{"formula": "K2Hf2Br5Cl", "sg": "Amm2", "xc": "MACE-MPA-0 (machine-learned potential)", "remark": "doubtful: the cell and its end members may not have kept one structure", "enthalpy of mixing ΔH_mix from the P63/mmc end members KHfCl3 and KHfBr3 [meV per atom]": -5.875}